Computed values

LDA run on CsBe4P3 in P4/mmm, at 4 GPa finished: theoretical lowest direct bandgap = 0.576 eV
evGW@r2SCAN run on monoclinic ordered Hf₀.₇₅Ti₀.₂₅S₂ in C2/m, #12 finished: theoretical lowest direct bandgap = 1.322 eV
HSE06 run on tetragonal Rb₂AsF₅ in I4mm, #107, in the Cs₂AsF₅ lattice finished: theoretical lowest direct bandgap = 6.200 eV
HSE06+D3 run on monoclinic Se₂S in P2₁, #4, -1.2% isotropic strain within the (001) plane finished: theoretical lowest direct bandgap = 2.576 eV, direction-averaged hole mass mh (harmonic mean) = 1.196 m_0, strain energy per atom = 0.446 meV/atom, mean in-plane stress σ∥ (positive = tensile) = -0.129 GPa
PBEsol run on orthorhombic Al₃PAs₂ in Cmc2₁, #36 finished: theoretical lowest direct bandgap = 1.911 eV
r2SCAN+rVV10 run on cubic calcium gallate in Fd-3m, #227 finished: theoretical lowest direct bandgap = 3.591 eV
TPSSh run on monoclinic ordered Sr₀.₇₅Ca₀.₂₅Se₂ in P2, #3, uniaxially strained by +0.8% along [001] finished: theoretical lowest direct bandgap = 1.361 eV
optB88-vdW run on Pb3Zn2Se5 in R3m finished: theoretical lowest direct bandgap = 0.779 eV
HISS+SOC run on K₂NaNbSe₄, (100) thin film, film thickness ~12 Å, plane indexed on the ordered lattice, Te replacing the outermost Se atoms finished: theoretical lowest direct bandgap = 2.269 eV
PBEsol run on monoclinic ordered AgGaTe₀.₅Se₁.₅ in C2, #5 finished: theoretical lowest direct bandgap = 0.222 eV
r2SCAN+rVV10 run on triclinic C₅H₉F₄Hg₂NO₂ in P1, #1 finished: theoretical lowest direct bandgap = 2.762 eV
TPSSh run on tetragonal RbLiMgS₂ in I-4m2, #119 finished: theoretical lowest direct bandgap = 4.394 eV
N12-SX run on CaLaAgSe3 in P21/m, (001) surface, 17.9 Å film finished: theoretical lowest direct bandgap = 1.681 eV
GW (G0W0@HSE06) run on wolframite-type scandium tantalate in P2/c, #13 finished: theoretical lowest direct bandgap = 6.502 eV
LDA run on gallium arsenide, +2.25% [110]/[001] shear strain finished: theoretical lowest direct bandgap = 0.357 eV; vs measured: unstrained GaAs (zincblende, F-43m): band gap 1.43 eV
r2SCAN run on trigonal InAlWO₆ in P-31c, #163, +2.4% biaxial (11-20) strain at constant perpendicular cell length finished: theoretical lowest direct bandgap = 3.079 eV